{"compound": "C6H2Cl4InN2S4 (010)", "space_group": "Cmcm, no. 63", "system": "terminated by 2 N over 4 S and 2 Cl, from the bulk band edges", "method": "DFT-HSE06", "surface ionization potential [eV]": 5.7}
{"compound": "CaIr2O6 (0001)", "space_group": "P-31m, no. 162", "system": "terminated by half a layer of Ca over 3 O, from the bulk band edges", "method": "DFT-r2SCAN", "surface ionization potential [eV]": 6.2}
{"compound": "NdN", "space_group": "R3m", "system": "(11-20) surface", "method": "r²SCAN+rVV10", "remark": "4f levels left out", "surface ionization potential [eV]": 3.1}
{"compound": "Cd3BeTe4 (110)", "space_group": "P-43m, no. 215", "system": "terminated by Te over 2 Cd, from the bulk band edges", "method": "DFT-HSE06", "surface ionization potential [eV]": 5.7}
{"compound": "CuInSeS (110)", "space_group": "Cc, no. 9", "system": "terminated by Se over In, from the bulk band edges", "method": "DFT-HSE06", "surface ionization potential [eV]": 5.6}
{"compound": "Sr7Hf(BO3)6 (11-20)", "space_group": "R-3, no. 148", "system": "terminated by O over half a layer of Sr and Sr, from the bulk band edges", "method": "DFT-r2SCAN", "surface ionization potential [eV]": 4.4}
{"compound": "tetragonal bismuth(III) oxybromide (001)", "space_group": "P4/nmm, no. 129", "observed": "BiOBr (P4/nmm): surface ionisation energy 5.94 eV (as-prepared powder, UPS)", "method": "DFT (LDA)", "surface ionization potential [eV]": 7.2}
{"compound": "InAl2N3 (010)", "space_group": "Cc, no. 9", "system": "14.6 Å thick film", "method": "DFT (LDA)", "surface ionization potential [eV]": 5.5}